## Pb2SnS3 (Pmmn)
r2SCAN results
unit cell volume: 319.2 Å³
number of atoms in the cell: 12

## ThIr5 (P6/mmm)
r2SCAN results
volume of the conventional unit cell: 105.7 Å³
number of formula units Z: 1
volume per atom: 17.62 Å³

## CuGa (Pm-3m)
PBEsol results
cell volume: 27.17 Å³
number of formula units Z: 1

## Bi$_2$STeI$_2$ (P3m1)
HSE06+D3 results
cell volume V: 216.4 Å³
number of formula units Z: 1
volume per atom: 36.07 Å³

## HfSnO4 (Cmmm)
r2SCAN+U results
unit cell volume: 148.2 Å³
number of formula units Z: 2

## NiP (P6$_3$/mmc)
r2SCAN results
volume of the unit cell (4 atoms): 49.24 Å³
volume per atom: 12.31 Å³

## CoRh$_5$S$_8$ (F$\bar{4}$3m)
r2SCAN results
conventional cell volume (Z = 4): 949.8 Å³
volume per atom: 16.96 Å³

## ScHfGe$_4$ (Amm2)
r2SCAN results
unit cell volume: 216.8 Å³
number of formula units Z: 2